Calculated properties

formula; space group; theory; result
MnCaTe2; P-3m1, no. 164; r2SCAN+rVV10; "hole mass (in the ab plane) 0.54 m_e; hole mass (along c) 1.1 m_e"
K2NaIrBr6; R-3; r2SCAN+rVV10; "hole mass (in the ab plane) 2.6 m_e; hole mass (along c) 3.1 m_e"
C24H30F8N2O6; P-1, no. 2; r2SCAN+rVV10; hole mass (along [101]) 30 m_e
Al2GeO5; Cmcm, no. 63; DFT (r2SCAN); "hole mass (along b) 1.4 m_e; hole mass (along c) 3.2 m_e; hole mass (along a) 6.3 m_e"
Tm5B2O6F9; C2/c, no. 15; DFT (r2SCAN); "hole mass (along c) 2.5 m_e; hole mass (along b) 25 m_e"
Al2Na2Se3S; C2, no. 5; r2SCAN+rVV10; "hole mass (at 24° from [101]) 0.84 m_e; hole mass (at 11° from [10−1]) 1.3 m_e; hole mass (along b) 1.8 m_e"
CsCmTe2; P63/mmc, no. 194; r2SCAN+rVV10; hole mass (in the ab plane) 0.51 m_e
Bi2V3P6O24; P1, no. 1; r2SCAN+U; "hole mass (at 12° from the normal to the ab plane) 27 m_e; hole mass (at 8° from the normal to the bc plane) 48 m_e"